Simulation summary

* monoclinic Ag₅Fe₄Ga₃Se₁₂ [C2, No. 5]: DFT-r2SCAN unit-cell volume (48 atoms) 1162 Å³
* Co5Pt3Ge4 [Pm]: DFT-r2SCAN unit-cell volume (Z = 1) 158.4 Å³
* hexagonal TiNbAl [P6₃/mmc, No. 194]: DFT-HSE06 unit-cell volume 99.19 Å³, number of atoms in the cell 6
* PbSiC [Cm]: DFT-r2SCAN unit-cell volume (12 atoms) 270.0 Å³
* monoclinic Al₂Ga₃P₄As [Cm, No. 8]: DFT-r2SCAN unit-cell volume 416.3 Å³, number of atoms in the cell 20
* tetragonal YMn₂Sn₂ [I4/mmm, No. 139]: DFT-r2SCAN (remark: not the ground state) unit-cell volume (10 atoms) 225.5 Å³, volume per atom 22.55 Å³
* CdZnS2 [Ima2]: DFT-PBE unit-cell volume 733.1 Å³, number of atoms in the cell 32
* La2Pd4AlGe3 [P-4m2]: DFT-r2SCAN unit-cell volume 194.3 Å³, number of formula units Z 1, volume per atom 19.43 Å³